Calculated properties

crystal	space group	system	method	remark	log₁₀ σ_F (ionic, 800 K, perfect crystal, value or upper limit) [log₁₀ of S/cm]
BaLaF₅	No. 15	element: F, temperature: 800, vacancies: 0	PET-MAD corrected by r2SCAN+U, by classical dynamics	an upper limit, from simulated cells that differ widely	-2.60